Within r2SCAN+rVV10, orthorhombic I2BrCl (Cmc2_1) is found to have an energy above hull of 38 meV/atom, a cohesive energy of 1.55 eV/atom, a density of 3.99 g/cm³ and a formation energy with spin-orbit coupling of -0.127 eV/atom.
Within PBEsol, tetragonal cesium tungsten oxide (Cs2WO4) (I-42m) is found to have a volume of 32.1 Å³ per atom.
hexagonal zirconium manganese arsenide (ZrMnAs) (P-62m) was studied in r2SCAN with spin–orbit coupling, where its orbital moments (spins along a, Zr) equals -0.002 μB and its orbital moments (spins along c, Zr) equals -0.004 μB.
Within r2SCAN, monoclinic YVOSe2 (C2/m) is found to have a magnetic moment of 0.40 μB per atom.